Computed values

[r2SCAN+rVV10 with HSE06 band edges] KLi2AsSe4 (I-42m), substitutional Mg impurity at the Li site, defect formation energy minimized over growth conditions (remark: further charges may be stable): formation energy (charge +1, Fermi level at VBM) = -0.44 eV
[r2SCAN+rVV10 with HSE06 band edges] In2Se3 (Imm2), H interstitial, defect formation energy minimized over growth conditions: formation energy (charge +1, Fermi level at VBM) = 0.11 eV, formation energy (charge 0, Fermi level at VBM) = 1.23 eV, formation energy (charge -1, Fermi level at VBM) = 2.78 eV
[r2SCAN with HSE06 band edges] clinopyroxene ZnSiO3 (C2/c), Zn vacancy, site 4e, (x, y, z) = (0, 0.77, 0.25), μ limit with the lowest defect E_form: formation energy (charge +2, Fermi level at VBM) = 2.31 eV, formation energy (charge +1, Fermi level at VBM) = 3.77 eV, formation energy (charge 0, Fermi level at VBM) = 4.88 eV, formation energy (charge -1, Fermi level at VBM) = 5.08 eV, formation energy (charge -2, Fermi level at VBM) = 7.37 eV
[r2SCAN with HSE06 band edges] hexagonal Dy2O3, substitutional N impurity at the O site, Wyckoff 1a (0, 0, 0), at the chemical potential limit that most favors the defect: formation energy (charge +2, Fermi level at VBM) = -1.31 eV, formation energy (charge 0, Fermi level at VBM) = 1.72 eV, formation energy (charge -1, Fermi level at VBM) = 3.81 eV
[r2SCAN with HSE06 band edges] Sr2SnO4 (Cmce), interstitial H, in the growth that favours it most: formation energy (charge +1, Fermi level at VBM) = -1.83 eV, formation energy (charge -1, Fermi level at VBM) = 5.49 eV
[r2SCAN with HSE06 band edges] alpha-Mg2GeO4, Ge on the Mg site, growth environment most conducive to this defect, lattice site 4c (0.22, 0.25, 0.49) (remark: further charges may be stable): formation energy (charge +2, Fermi level at VBM) = -5.12 eV, formation energy (charge +1, Fermi level at VBM) = -1.20 eV, formation energy (charge 0, Fermi level at VBM) = 2.27 eV
[r2SCAN with HSE06 band edges] CsNaTiO3 (Cmcm), Cs on the Na site, defect formation energy minimized over growth conditions: formation energy (charge 0, Fermi level at VBM) = 1.65 eV
[r2SCAN+rVV10 with HSE06 band edges] Cu2CdGeTe2Se2 (Fmm2), Cu vacancy, defect formation energy minimized over growth conditions: formation energy (charge 0, Fermi level at VBM) = 0.32 eV, formation energy (charge -1, Fermi level at VBM) = 0.35 eV
[r2SCAN+rVV10 with HSE06 band edges] orthorhombic inverse perovskite Sr3SiO, substitutional N impurity at the Si site, defect formation energy minimized over growth conditions: formation energy (charge +1, Fermi level at VBM) = 1.73 eV, formation energy (charge 0, Fermi level at VBM) = 2.10 eV, formation energy (charge -1, Fermi level at VBM) = 2.87 eV
[r2SCAN with HSE06 band edges] RuMo2Se4 (P-1), substitutional O impurity at the Se site, 2i site at (0.28, 0.79, 0.78), under the growth conditions most favorable for the defect: formation energy (charge 0, Fermi level at VBM) = 1.06 eV
[r2SCAN with HSE06 band edges] α-ZnP2O6, Zn interstitial, defect formation energy minimized over growth conditions (remark: further charges may be stable): formation energy (charge +2, Fermi level at VBM) = -5.51 eV, formation energy (charge 0, Fermi level at VBM) = 4.78 eV
[r2SCAN+rVV10 with HSE06 band edges] BaIn2Se4 (Fddd), substitutional Mg impurity at the In site, 32h position, fractional coordinates 0.09, 0.3, 0.25, optimal growth conditions for forming this defect (remark: further charges may be stable): formation energy (charge 0, Fermi level at VBM) = 1.08 eV, formation energy (charge -1, Fermi level at VBM) = 1.63 eV
[r2SCAN+rVV10 with HSE06 band edges] 1T-HfS2, substitutional Dy impurity at the Hf site, defect formation energy minimized over growth conditions: formation energy (charge +1, Fermi level at VBM) = 2.38 eV, formation energy (charge 0, Fermi level at VBM) = 1.69 eV, formation energy (charge -1, Fermi level at VBM) = 1.72 eV
[r2SCAN with HSE06 band edges] RbSmO2 (R-3m), H interstitial, defect formation energy minimized over growth conditions: formation energy (charge +1, Fermi level at VBM) = -1.57 eV, formation energy (charge -1, Fermi level at VBM) = 5.49 eV